Computed values

[r²SCAN] wurtzite-stannite Cu2CdGeS4 (space group Pmn21), at 300 K: median free path (heat carriers) = 130 nm, median speed (heat carriers) = 2.2 km/s, median lifetime (heat carriers) = 44 ps
[r2SCAN+rVV10] Cl6Cs2LiSc (space group R-3m, rhombohedral), at 300 K: median free path (heat carriers) = 10 nm, median speed (heat carriers) = 1.9 km/s, median lifetime (heat carriers) = 5.5 ps
[r²SCAN] Mg2P2Sr (space group P-3m1, trigonal), at 300 K: median free path (heat carriers) = 51 nm, median speed (heat carriers) = 3.4 km/s, median lifetime (heat carriers) = 14 ps
[r²SCAN] Ca2MgMoO6 (space group P21/c, monoclinic), at 300 K: median free path (heat carriers) = 33 nm, median speed (heat carriers) = 3.8 km/s, median lifetime (heat carriers) = 7.5 ps
[r²SCAN] Ca3Ga2O12SiSn2 (space group I41/acd, tetragonal), at 300 K: median free path (heat carriers) = 55 nm, median speed (heat carriers) = 3.5 km/s, median lifetime (heat carriers) = 13 ps
[r²SCAN] F6PdPt (space group P21/c, monoclinic), at 300 K: median free path (heat carriers) = 31 nm, median speed (heat carriers) = 2.7 km/s, median lifetime (heat carriers) = 11 ps
[r²SCAN] CrS4TiZn (space group Imma, orthorhombic), at 600 K: median free path (heat carriers) = 73 nm, median speed (heat carriers) = 3.2 km/s, median lifetime (heat carriers) = 20 ps
[r2SCAN+rVV10] Ba6SeS5 (space group C2/m), at 600 K: median free path (heat carriers) = 39 nm, median speed (heat carriers) = 2.0 km/s, median lifetime (heat carriers) = 17 ps
[r²SCAN] RbGeIO6 (space group P312), at 300 K: median free path (heat carriers) = 18 nm, median speed (heat carriers) = 2.7 km/s, median lifetime (heat carriers) = 6.6 ps
[r²SCAN] NaBa3NbO6 (space group R-3c), at 300 K: median free path (heat carriers) = 40 nm, median speed (heat carriers) = 2.5 km/s, median lifetime (heat carriers) = 16 ps
[r²SCAN] GaMgS4Y (space group Imma, orthorhombic), at 600 K: median free path (heat carriers) = 35 nm, median speed (heat carriers) = 3.0 km/s, median lifetime (heat carriers) = 11 ps
[r2SCAN+rVV10] W3MoSe4S4 (space group P-6m2), at 600 K: median free path (heat carriers) = 110 nm, median speed (heat carriers) = 2.8 km/s, median lifetime (heat carriers) = 27 ps